Calculated properties

1. GaZn3Pt2Ca2 (Cm): DFT (r2SCAN) imaginary part of the interband dielectric function at 0.5 eV 76, imaginary part of the interband dielectric function at 0.75 eV 47, imaginary part of the interband dielectric function at 1 eV 33, imaginary part of the interband dielectric function at 1.25 eV 28, imaginary part of the interband dielectric function at 1.5 eV 25, imaginary part of the interband dielectric function at 2 eV 15
2. Mo2TiGe6 (C222): DFT (r2SCAN) second-order elastic constant C44 116 GPa, second-order elastic constant C55 111 GPa, second-order elastic constant C66 111 GPa
3. InNdCaBr6 (P-31c): r2SCAN+rVV10 me* 1.60 m₀
4. ordered Ba0.5Sr0.25Ca0.25Se (P2/m), 600 K: r2SCAN+rVV10 intragranular κ_lat along the a axis (grain size 100 nm) 1.6 W/m-K, lattice contribution to the thermal conductivity along b within one grain of size 100 nm 1.8 W/m-K, c-axis lattice thermal conductivity of a single 100 nm grain 1.6 W/m-K
5. Zr2MnNaF11 (C2/m): r2SCAN+U second-order elastic constant C11 107 GPa, second-order elastic constant C12 16.7 GPa, second-order elastic constant C13 54.3 GPa, second-order elastic constant C22 129 GPa, second-order elastic constant C23 47.1 GPa, second-order elastic constant C33 145 GPa
6. SnAlAgTe4 (I-4): DFT (r2SCAN) (remark: signs depend on the cell's orientation) second-order non-linear optical coefficient d14 150 pm/V, second-order non-linear optical coefficient d31 -37.2 pm/V
7. Th4Sb3Te (Cmmm): DFT (r2SCAN) net spin moment 0.00 μB/atom
8. Ga2MgGeO6 (P21/c): an estimate of the branch point (r2SCAN) E_CNL − EV 2.84 eV
9. In4RuY (Pmma): DFT (r2SCAN) position of the reflectivity dip 440 nm, dip reflectivity R_dip 50 %
10. GaPtCa2O6 (P21/c): DFT (r2SCAN) optical dielectric constant (real part, 633 nm) 4.4, ε2 at 633 nm 0.70
11. NbHfC2 (P-6m2): MACE-MPA-0 (machine-learned potential) lowest zone-center optical phonon frequency (negative if imaginary) 133.9 cm⁻¹
12. InYNa2Br6 (R3): r2SCAN+rVV10 electric field gradient Vzz at Y -0.197 ×10²¹ V/m², EFG asymmetry parameter η at the Y site 0.00, electric field gradient Vzz at In 2.15 ×10²¹ V/m², EFG asymmetry parameter η at the In site 0.00, modulus of the indium nuclear quadrupole coupling e²Qq/h 40.1 MHz, highest NQR transition frequency for In 6.69 MHz
13. K5Sr3Nb4Mo4O24 (C2), double counting: following, bands: pbesol, kelvin: 600: PBEsol+DMFT at 600 K, paramagnetic calculated paramagnetic-phase band gap from dynamical mean-field theory 0.0 eV, DMFT mass enhancement 1.60, electronic specific heat coefficient γ per formula unit from dynamical mean-field theory 75.1 mJ/(mol K²), largest long-lived local moment along one axis in paramagnetic DMFT 0.69 μ_B, maximum root-mean-square z component of the instantaneous local moment in DMFT 1.78 μ_B
14. ZrN (P63/mmc): DFT (r2SCAN) ρ 7.24 g/cm³, decomposition energy (negative if stable) -91 meV per atom, density of states at the Fermi level 0.10 per eV per atom; vs experiment: ZrN (cubic, Fm-3m): density 7.32 g/cm³ (293 K)
15. Ga4AlSb5 (R3m), holes: r2SCAN with spin–orbit coupling (remark: The undoped crystal's own electrons and holes change the coefficient by 10 μV/K or more up to 10¹⁸ per cm³ at 600 K and up to 10¹⁹ at 900 K, and the second set's often at heavier doping and lower temperature too. Those values, of which some even have their sign reversed, hang on the gap, and on giving electrons and holes the same relaxation time. r2SCAN usually makes a gap too narrow. HSE06 gives these bands a gap of 0.76 eV) thermoelectric power (TEP) at 300 K with doping of 1e+18 per cubic centimetre 391 μV/K, thermoelectric power (TEP) at 300 K with doping of 1e+19 per cubic centimetre 202 μV/K, thermoelectric power (TEP) at 300 K with doping of 1e+20 per cubic centimetre 63 μV/K
16. NaCl: rVV10 incompressibility 29 GPa; vs experiment: bulk modulus 24 GPa (300 K)
17. CaHOF (R3m), under biaxial strain of -0.8% in the (0001) plane: hybrid DFT (HSE06) calculated E_gap 6.75 eV
18. ordered Zr0.5Ti0.5SiSe (P4mm): SOGGA second-order elastic constant C44 96.03 GPa, νH 0.213, longitudinal sound velocity vl (polycrystalline) 6.471 km s⁻¹, vt (polycrystal) 3.909 km s⁻¹, Debye temperature from elastic constants 503.7 K
19. W4ScO12 (C2/m): r2SCAN+U Sc-3d N(EF) per eV per Sc atom 0.011, W-5d N(EF) per eV per W atom 0.33, O-2p N(EF) per eV per O atom 0.026
20. Ag5Mg5Ca2 (Pmmm): DFT (r2SCAN) V/N 22.3 A^3/atom
21. NaMg2(SO3)2(OH)·H2O (P-1): r2SCAN+rVV10 max. phonon frequency 3672 cm⁻¹, zone-center wavenumber νLO of the highest longitudinal mode 3672 cm⁻¹, arithmetic mean of the phonon frequencies 664 cm⁻¹, Debye temperature θD from the average phonon frequency 1275 K, largest frequency gap in the phonon band structure 1695 cm⁻¹, zero-point vibrational energy (ZPVE) 123.6 meV per atom
22. MgIn2 (C2/c), (001) surface, 13.7 Å film: hybrid DFT (HSE06) density of states N(E) averaged over approximately EF ± 0.2 eV 0.380 states/eV per atom
23. Hf4AlC2Bi (P-6m2): DFT (r2SCAN) average interband ε₂ between 800 and 2500 nm 35
24. Co2Sc5As (Fmmm), neutral Co vacancy defect, 32 atoms/cell: DFT (r2SCAN) density of states N(E) averaged over approximately EF ± 0.4 eV 0.901 states/eV per atom